With DFT-r2SCAN, we obtain for the dilute B<sub>O</sub> defect in iridium oxide [P4<sub>2</sub>/mnm, #136] a heat of solution ΔH<sub>sol</sub> at the solubility limit of 6.23 eV and a misfit volume ΔV of 4.6 Å³ per solute atom.
Calculations on a dilute P solute in CoNi3Si8 [Pm-3m] with DFT-r2SCAN (remark: it replaces Si) yield a heat of solution ΔH<sub>sol</sub> at the solubility limit of 0.87 eV and a misfit volume ΔV of 1.7 Å³ per solute atom.
Calculations on a dilute Mo dopant in Nb<sub>3</sub>Se<sub>4</sub> [P6<sub>3</sub>/m, #176] with DFT-r2SCAN (remark: it replaces Nb) yield a heat of solution ΔH<sub>sol</sub> at the solubility limit of 0.09 eV and a misfit volume ΔV of -1.7 Å³ per solute atom.
Calculations on a dilute Ga solute in hexagonal WC [P-6m2] with DFT-r2SCAN (remark: it replaces W) yield a heat of solution ΔH<sub>sol</sub> at the solubility limit of 4.45 eV and a misfit volume ΔV of 0.7 Å³ per solute atom.
With DFT-r2SCAN, we obtain for a dilute Ru dopant in Y<sub>3</sub>Ag<sub>2</sub>Al<sub>7</sub> [R-3m, #166] (remark: it replaces Al) a heat of solution ΔH<sub>sol</sub> at the solubility limit of 0.60 eV and a misfit volume ΔV of -4.4 Å³ per solute atom.
Calculations on a dilute V dopant in C14 Laves phase TaFe<sub>2</sub> with DFT-r2SCAN (remark: it replaces Fe) yield a heat of solution ΔH<sub>sol</sub> at the solubility limit of 0.06 eV, a misfit volume ΔV of 1.8 Å³ per solute atom and a μ<sub>solute</sub> of -0.7 μB.
With DFT-r2SCAN, we obtain for a dilute Au dopant in cubic vanadium nitride (remark: it replaces N) a heat of solution ΔH<sub>sol</sub> at the solubility limit of 4.96 eV and a misfit volume ΔV of 17.0 Å³ per solute atom.
With DFT-r2SCAN, we obtain for a dilute Sn solute in B2 FeCo [Pm-3m] (remark: it replaces Fe) a heat of solution ΔH<sub>sol</sub> at the solubility limit of 0.66 eV and a misfit volume ΔV of 7.9 Å³ per solute atom.
Calculations on a dilute Si dopant in Cu3Au-type MnNi<sub>3</sub> with DFT-r2SCAN (remark: it replaces Mn) yield a heat of solution ΔH<sub>sol</sub> at the solubility limit of 0.11 eV and a misfit volume ΔV of -3.4 Å³ per solute atom.
With DFT-r2SCAN, we obtain for a dilute Cu dopant in trinickel boride [Pnma, #62] (remark: it replaces Ni) a heat of solution ΔH<sub>sol</sub> at the solubility limit of 0.18 eV and a misfit volume ΔV of 0.9 Å³ per solute atom.
With DFT-r2SCAN, we obtain for a dilute Ca solute in ScMn6Sn6 [P6/mmm] (remark: it replaces Sc) a heat of solution ΔH<sub>sol</sub> at the solubility limit of 0.23 eV and a misfit volume ΔV of 10.6 Å³ per solute atom.
With r2SCAN+rVV10, we obtain for a dilute Ag dopant in δ-Sb<sub>2</sub>Te (remark: it replaces Sb) a heat of solution ΔH<sub>sol</sub> at the solubility limit of -0.16 eV and a misfit volume ΔV of -14.2 Å³ per solute atom.
With DFT-r2SCAN, we obtain for a dilute Sn dopant in Cu<sub>3</sub>SbSe<sub>4</sub> [I-42m, #121] (remark: it replaces Sb) a heat of solution ΔH<sub>sol</sub> at the solubility limit of -0.07 eV and a misfit volume ΔV of -3.3 Å³ per solute atom.
With DFT-r2SCAN, we obtain for a dilute Zn dopant in CaPdSi [P2<sub>1</sub>/c, #14] (remark: it replaces Si) a heat of solution ΔH<sub>sol</sub> at the solubility limit of 0.22 eV and a misfit volume ΔV of 2.3 Å³ per solute atom.
Calculations on a dilute Al dopant in hexagonal hafnium diboride with DFT-r2SCAN (remark: it replaces Hf) yield a heat of solution ΔH<sub>sol</sub> at the solubility limit of 0.57 eV and a misfit volume ΔV of -3.7 Å³ per solute atom.
With DFT-r2SCAN, we obtain for a dilute Si dopant in trigonal V<sub>6</sub>C<sub>5</sub> (remark: it replaces V) a heat of solution ΔH<sub>sol</sub> at the solubility limit of 2.96 eV and a misfit volume ΔV of -1.0 Å³ per solute atom.
Calculations on a dilute Sn solute in SrMo6S8 [R-3] with DFT-r2SCAN (remark: it replaces Sr) yield a heat of solution ΔH<sub>sol</sub> at the solubility limit of 0.46 eV and a misfit volume ΔV of -3.7 Å³ per solute atom.
With DFT-r2SCAN, we obtain for a dilute Sn dopant in dinickel silicide [Pnma, #62] (remark: it replaces Si) a heat of solution ΔH<sub>sol</sub> at the solubility limit of 0.95 eV and a misfit volume ΔV of 9.2 Å³ per solute atom.
With DFT-r2SCAN, we obtain for a dilute V dopant in theta-copper dialuminide [I4/mcm, #140] (remark: it replaces Al) a heat of solution ΔH<sub>sol</sub> at the solubility limit of 1.64 eV, a misfit volume ΔV of -1.1 Å³ per solute atom and a μ<sub>solute</sub> of 2.0 μB.